First-principles data

orthorhombic Tl2SBr3Cl3 (space group Fmm2); LAK (remark: doubtful: the cell and its end members may not have kept one structure); energy relative to the composition-weighted average of Tl2SCl6 and Tl2SBr6 in their Fm-3m forms: 4.242 meV per atom